Zn₂TiSi (P4/mmm) by hybrid DFT (HSE06) => wavenumber of the lowest-lying optical phonon at the Brillouin zone centre (negative if imaginary) 155.1 cm-1
ordered NaCuSe₀.₅Te₀.₅ (P6̄m2) by DFT (PBEsol) => wavenumber of the lowest-lying optical phonon at the Brillouin zone centre (negative if imaginary) 44.72 cm-1
NiRuTa₂ (P4/mmm) by DFT (PBEsol) => wavenumber of the lowest-lying optical phonon at the Brillouin zone centre (negative if imaginary) 96.87 cm-1
BiNaOTe (P4/nmm) by MACE-MPA-0 (machine-learned potential) => wavenumber of the lowest-lying optical phonon at the Brillouin zone centre (negative if imaginary) -33.84 cm-1
Cu₅Ag₂ (I4/mmm) by EAM (force field) => wavenumber of the lowest-lying optical phonon at the Brillouin zone centre (negative if imaginary) 66.30 cm-1
Nb₂TaSe₆H₃ (Cm) by HSE06+D3(BJ) => wavenumber of the lowest-lying optical phonon at the Brillouin zone centre (negative if imaginary) 129.9 cm-1
ordered Ba₀.₈Sr₀.₂Te (R3̄m), ε = +3.6% along [0001], all other strain components zero by DFT (PBEsol) => wavenumber of the lowest-lying optical phonon at the Brillouin zone centre (negative if imaginary) 32.86 cm-1
ordered Mg₀.₂Hg₀.₈S₀.₂Te₀.₈ (Imm2), ε = -3% along [001], all other strain components zero by MACE-MPA-0 (machine-learned potential) => wavenumber of the lowest-lying optical phonon at the Brillouin zone centre (negative if imaginary) 16.84 cm-1
SnLa₂MgO₆ (R3̄) by hybrid DFT (HSE06) => wavenumber of the lowest-lying optical phonon at the Brillouin zone centre (negative if imaginary) -40.03 cm-1
Pd₂Ta (Cmcm), (001) in-plane biaxial strain of -0.8% by MACE-MPA-0 (machine-learned potential) => wavenumber of the lowest-lying optical phonon at the Brillouin zone centre (negative if imaginary) 39.62 cm-1
In₇N₂P₅ (R3m) by DFT (r2SCAN) => wavenumber of the lowest-lying optical phonon at the Brillouin zone centre (negative if imaginary) 30.34 cm-1
AlNaS₂ (C2/c) by MACE-MPA-0 (machine-learned potential) => wavenumber of the lowest-lying optical phonon at the Brillouin zone centre (negative if imaginary) 78.26 cm-1
Sr2PdPtSb2 (Pc) by MACE-MPA-0 (machine-learned potential) => wavenumber of the lowest-lying optical phonon at the Brillouin zone centre (negative if imaginary) 44.88 cm-1
infinite-layer CuCaO₂, uniaxially strained by +0.75% along [110] by hybrid DFT (HSE06) => wavenumber of the lowest-lying optical phonon at the Brillouin zone centre (negative if imaginary) 163.1 cm-1
NbAlBa₂O₆ (Fm3̄m), ε = +3% along [111], all other strain components zero by DFT (r2SCAN) => wavenumber of the lowest-lying optical phonon at the Brillouin zone centre (negative if imaginary) 124.7 cm-1, mean clamped-ion dielectric constant 4.525, long-wavelength refractive index n_∞ averaged over polarisation directions 2.127, n_e − n_o 0.012
ordered InAl₀.₅Ga₀.₅BAs₃ (P1) by DFT (r2SCAN) => wavenumber of the lowest-lying optical phonon at the Brillouin zone centre (negative if imaginary) 63.24 cm-1
PtPdCd₂H₈ (C2/m) by DFT (PBEsol) => wavenumber of the lowest-lying optical phonon at the Brillouin zone centre (negative if imaginary) -105.2 cm-1
SnZnCo₂ (Fm3̄m), (110) in-plane biaxial strain of +0.8% by PET-OMat-S (machine-learned potential) => wavenumber of the lowest-lying optical phonon at the Brillouin zone centre (negative if imaginary) 162.7 cm-1
YZnSn2 (P4/nmm), +1% biaxial strain in the (001) plane by MACE-MPA-0 (machine-learned potential) => wavenumber of the lowest-lying optical phonon at the Brillouin zone centre (negative if imaginary) 46.43 cm-1
ZnAg₂GeTe₄ (I4̄2m) by DFT (PBEsol) => wavenumber of the lowest-lying optical phonon at the Brillouin zone centre (negative if imaginary) 31.12 cm-1
Ga₂Ir₃Sr (P6/mmm) by DFT (r2SCAN) => wavenumber of the lowest-lying optical phonon at the Brillouin zone centre (negative if imaginary) -87.84 cm-1
CuCeGe (P6₃/mmc), (0001) in-plane biaxial strain of -1.6% by DFT (PBEsol) => wavenumber of the lowest-lying optical phonon at the Brillouin zone centre (negative if imaginary) 58.10 cm-1
SrSnSeO6 (P312), on the lattice of SrSnTeO6 by vdW-DF2 => wavenumber of the lowest-lying optical phonon at the Brillouin zone centre (negative if imaginary) 114.8 cm-1
PtSO₄ (I4̄) by MACE-MPA-0 (machine-learned potential) => wavenumber of the lowest-lying optical phonon at the Brillouin zone centre (negative if imaginary) 119.9 cm-1